Calculated properties

half-Heusler HfIrSb [F-43m, no. 216] by DFT (r2SCAN) → vibrational entropy S_vib at T = 50 K 9.9 J/(mol K), vibrational entropy S_vib at T = 100 K 36.6 J/(mol K), vibrational entropy S_vib at T = 200 K 79.5 J/(mol K), vibrational entropy S_vib at T = 298 K 107.4 J/(mol K), vibrational entropy S_vib at T = 600 K 158.4 J/(mol K), vibrational entropy S_vib at T = 1000 K 196.5 J/(mol K)
Cs2Zr9Ru12Al5Sb2 [P-4m2, no. 115], element: Cs by r²SCAN, harmonic → ratio of the frequencies just above and just below the lowest phonon gap in r2SCAN (1 for a gapless spectrum) 1.07, vibrational zero-point energy at the r²SCAN level 32.0 meV per atom, r²SCAN-calculated S_vib at 298 K 987 J/(mol K), average vibrational frequency of Cs (r2SCAN) 60 cm^-1, mean force constant of Cs (r2SCAN) 31 N/m
ScIrCoGe [F-43m, no. 216], constrained to the ScIrCoSn lattice by PBEsol+DMFT → γ 55.12 mJ/(mol K²)
WMoCr [Amm2] by DFT (r2SCAN) → E above hull 152 meV per atom, atomisation energy per atom 5.55 eV/atom, density of states at the Fermi level 0.44 per eV per atom, unrenormalized Sommerfeld coefficient γ_0 3.15 mJ/(mol K²), crystal density 12.71 g cm⁻³, formation enthalpy with spin-orbit coupling 0.154 eV/atom
MgSiO3 orthopyroxene by DFT (r2SCAN) → C_V at 50 K 5.0 J/(mol K), C_V at 100 K 23.0 J/(mol K), C_V at 200 K 58.5 J/(mol K), C_V at 298 K 80.0 J/(mol K), C_V at 600 K 108.5 J/(mol K), C_V at 1000 K 118.0 J/(mol K); vs observed: heat capacity = 82.1 J/(mol K) (orthorhombic enstatite, 300 K)
TaRh6Ga5 [Cmmm, no. 65] by DFT (r2SCAN) → E above hull 24 meV per atom, atomisation energy per atom 5.27 eV/atom, density of states at the Fermi level 0.31 per eV per atom, unrenormalized Sommerfeld coefficient γ_0 8.8 mJ/(mol K²), crystal density 11.34 g cm⁻³, formation enthalpy with spin-orbit coupling -0.698 eV/atom
Sr2Ir2Ga2B [C2/m] by DFT (r2SCAN) → E above hull 0.0 meV per atom, atomisation energy per atom 4.91 eV/atom, density of states at the Fermi level 0.44 per eV per atom, unrenormalized Sommerfeld coefficient γ_0 7.21 mJ/(mol K²), crystal density 8.03 g cm⁻³, formation enthalpy with spin-orbit coupling -0.656 eV/atom
ZrNiCdAl [P-6m2] by PBEsol+DMFT → γ 4.644 mJ/(mol K²)
Ba3Pd2Sb3 [Cmcm, no. 63] by r²SCAN+rVV10 → E above hull 69 meV per atom, atomisation energy per atom 4.01 eV/atom, density of states at the Fermi level 0.42 per eV per atom, unrenormalized Sommerfeld coefficient γ_0 7.92 mJ/(mol K²), crystal density 6.75 g cm⁻³, formation enthalpy with spin-orbit coupling -1.013 eV/atom
Ti2RhCu [I4/mmm, no. 139] by DFT (r2SCAN) → E above hull 72 meV per atom, atomisation energy per atom 5.11 eV/atom, density of states at the Fermi level 0.86 per eV per atom, unrenormalized Sommerfeld coefficient γ_0 8.08 mJ/(mol K²), crystal density 7.49 g cm⁻³
Na14Ba14CaN6 [Fm-3m, no. 225] by DFT (r2SCAN) → E above hull 0.0 meV per atom, atomisation energy per atom 2.49 eV/atom, density of states at the Fermi level 0.53 per eV per atom, unrenormalized Sommerfeld coefficient γ_0 43.8 mJ/(mol K²), crystal density 2.71 g cm⁻³
Sc4TiAu5 [P4/mmm, no. 123] by DFT (r2SCAN) → E above hull 42 meV per atom, atomisation energy per atom 4.55 eV/atom, density of states at the Fermi level 0.61 per eV per atom, unrenormalized Sommerfeld coefficient γ_0 14.4 mJ/(mol K²), crystal density 10.62 g cm⁻³, formation enthalpy with spin-orbit coupling -0.789 eV/atom
CoNi2Cu [R-3m, no. 166] by PBEsol+DMFT → γ 51.92 mJ/(mol K²)
Co2HfGe2 [I4/mmm, no. 139] by PBEsol+DMFT → γ 9.955 mJ/(mol K²)
Mg4Ir2SnSi [P-6m2, no. 187] by DFT (r2SCAN) → E above hull 64 meV per atom, atomisation energy per atom 4.11 eV/atom, density of states at the Fermi level 0.29 per eV per atom, unrenormalized Sommerfeld coefficient γ_0 5.44 mJ/(mol K²), crystal density 7.25 g cm⁻³, formation enthalpy with spin-orbit coupling -0.471 eV/atom
Ta2RuFe3 [P63/mmc] by PBEsol+DMFT → γ 26.934 mJ/(mol K²)